According to r²SCAN+U, Cs3K3CoF8 in C2/m, monoclinic has a magnetization of 0.10 T.

At the r²SCAN+rVV10 level, C32H22As2N4O2 in P-1, triclinic shows a principal EFG component Vzz at the As site of 7.12 ×10²¹ V/m², a ηQ(As) of 0.98, an absolute value of eQV_zz/h at the arsenic nucleus of 53.5 MHz, a highest ν_NQR(As) of 30.7 MHz, a principal EFG component Vzz at the O site of 12.6 ×10²¹ V/m² and a ηQ(O) of 0.38.

At the rVV10 level, VSn3S7Se in P3m1, trigonal ((0001) plane strained biaxially by -3%, remaining dimensions unchanged) shows a net magnetic moment μ of 0.09 μB/atom.

At the PBEsol+DMFT level, manganese tetraboride (MnB4) in Pnnm, orthorhombic ((100) biaxial strain, ε = +3%) shows a max. long-lived d moment (PM state) of 0.520 μB, a maximum short-time (τ = 0) d-shell moment of 1.820 μB and a m*/m_band of 2.166.